Crystal, Symmetry, System, Method, Remark, Result
magnesium tin nitride, I4̄2d, Mg antisite on the Sn site (MgSn), r2SCAN with HSE06 band edges, further charges may be stable, unpaired-electron count n_unp at a net charge of -1 1; unpaired-electron count n_unp at a net charge of -2 0.00
orthorhombic copper zinc silicon selenide, -, P at the Si position (PSi), r2SCAN with HSE06 band edges, -, unpaired-electron count n_unp at a net charge of +1 0.00; unpaired-electron count n_unp at a net charge of 0 1; unpaired-electron count n_unp at a net charge of -1 0.00
Sr₆Al₇O₁₆F, I4̄2d, O antisite on the F site (OF), r2SCAN with HSE06 band edges, further charges may be stable, unpaired-electron count n_unp at a net charge of 0 1; unpaired-electron count n_unp at a net charge of -1 0.00
Cu₂InAlS₄, I4̄2m, N at the S position (NS), r2SCAN with HSE06 band edges, further charges may be stable, unpaired-electron count n_unp at a net charge of 0 1; unpaired-electron count n_unp at a net charge of -1 0.00
chalcopyrite AgInSe2, I-42d, In on Se's site, r2SCAN+rVV10 with HSE06 band edges, -, unpaired-electron count n_unp at a net charge of +2 1; unpaired-electron count n_unp at a net charge of +1 0.00; unpaired-electron count n_unp at a net charge of 0 1
tin monoxide, Pmn2₁, In at the Sn position (InSn), r2SCAN+rVV10 with HSE06 band edges, further charges may be stable, unpaired-electron count n_unp at a net charge of 0 1; unpaired-electron count n_unp at a net charge of -1 0.00
baddeleyite (zirconia), -, interstitial Ta (Taᵢ), r2SCAN with HSE06 band edges, further charges may be stable, unpaired-electron count n_unp at a net charge of +5 0.00; unpaired-electron count n_unp at a net charge of +4 1; unpaired-electron count n_unp at a net charge of +2 1; unpaired-electron count n_unp at a net charge of +1 0.00
chalcopyrite GaAs₀.₅P₀.₅, I4̄2d, O at the P position (OP), r2SCAN with HSE06 band edges, -, unpaired-electron count n_unp at a net charge of +1 0.00; unpaired-electron count n_unp at a net charge of 0 1; unpaired-electron count n_unp at a net charge of -1 0.00
CdI2-type hafnium disulfide, -, missing S atom (VS), r2SCAN+rVV10 with HSE06 band edges, further charges may be stable, unpaired-electron count n_unp at a net charge of +2 0.00; unpaired-electron count n_unp at a net charge of +1 1
Sr₉Cu₂Zn₄O₁₄, C2/m, "missing Zn atom (VZn), 4i site at (0.39, 0, 0.8)", r2SCAN with HSE06 band edges, further charges may be stable, unpaired-electron count n_unp at a net charge of +2 0.00; unpaired-electron count n_unp at a net charge of -1 1; unpaired-electron count n_unp at a net charge of -2 0.00
InSiSe3, P-31m, Br on Se's site, r2SCAN+rVV10 with HSE06 band edges, further charges may be stable, unpaired-electron count n_unp at a net charge of +1 0.00; unpaired-electron count n_unp at a net charge of 0 1
CaCuSb, P6₃/mmc, native Ca interstitial (Caᵢ), r2SCAN with HSE06 band edges, -, unpaired-electron count n_unp at a net charge of +2 0.00; unpaired-electron count n_unp at a net charge of +1 1; unpaired-electron count n_unp at a net charge of 0 2